Calculated properties

SrCuMnTe3 in Cmcm / r²SCAN+rVV10 / ρλ along the worst axis: 51.8 ×10⁻¹⁶ Ω m² / current spin polarization: 82 %
NiRh$_{2}$Pt$_{5}$ in Fmmm / r²SCAN / ρλ along the worst axis: 7.75 ×10⁻¹⁶ Ω m² / current spin polarization: -8 %
Ca$_{3}$Rh$_{2}$Ga$_{4}$ in C2/m / r²SCAN / ρλ along the worst axis: 37.9 ×10⁻¹⁶ Ω m²
RhAuAl2 in Amm2 / r²SCAN / ρλ along the worst axis: 15.4 ×10⁻¹⁶ Ω m²
La$_{7}$Zn$_{3}$N$_{2}$ in Cmmm / r²SCAN / ρλ along the worst axis: 30.8 ×10⁻¹⁶ Ω m²
V$_{2}$RhIr$_{5}$ in Amm2 / r²SCAN / ρλ along the worst axis: 14.6 ×10⁻¹⁶ Ω m²
NiPtGa$_{2}$ in C2/m / r²SCAN / ρλ along the worst axis: 15.6 ×10⁻¹⁶ Ω m²
BaNiAl$_{4}$ in Pmma / r²SCAN / ρλ along the worst axis: 28.9 ×10⁻¹⁶ Ω m²
FrAuGa in Cmce / r²SCAN / ρλ along the worst axis: 441 ×10⁻¹⁶ Ω m²
Fe$_{2}$ZrGa in Pmma / r²SCAN / ρλ along the worst axis: 57.7 ×10⁻¹⁶ Ω m²
MgRh$_{4}$Zn$_{3}$ in R-3m / r²SCAN / ρλ along the worst axis: 8.79 ×10⁻¹⁶ Ω m²
TiCoSn in Pnma / r²SCAN / ρλ along the worst axis: 35.0 ×10⁻¹⁶ Ω m²